DFT results

Task: estimate the DFT (PBEsol) result for Li4OBrI (space group I4mm, tetragonal).
Answer: hole mass (harmonic mean over directions) 1.798 m_e, shear modulus (Hill average) 19.54 GPa, Young's modulus (Hill average) 47.83 GPa, elastic constant C11 69.96 GPa and elastic constant C12 18.65 GPa

Task: estimate the SCAN+rVV10 result for B6As5Sb (space group Cm, monoclinic).
Answer: hole mass (harmonic mean over directions) 0.237 m_e

Q: What does DFT (PBEsol) give for AgAlFBr3 (space group P1)?
A: The hole mass (harmonic mean over directions) is 2.059 m_e.

Task: estimate the mBJ result for PbGeSi4N8 (space group I-4) (+4.5% shear strain between [100] and [001]) (remark: doubtful).
Answer: hole mass (harmonic mean over directions) 1.566 m_e

Task: estimate the mBJ result for Zn2SnSe4 (space group I-4, tetragonal).
Answer: hole mass (harmonic mean over directions) 0.432 m_e

Task: estimate the optPBE-vdW result for RbInAsH (space group P3m1, trigonal) (remark: doubtful).
Answer: hole mass (harmonic mean over directions) 0.177 m_e

Task: estimate the optB88-vdW result for Rb2K2Sr3CaP4 (space group Fmm2).
Answer: hole mass (harmonic mean over directions) 0.868 m_e

Task: estimate the TASK result for MgY2SiO6 (space group R-3) (remark: doubtful).
Answer: hole mass (harmonic mean over directions) 1.913 m_e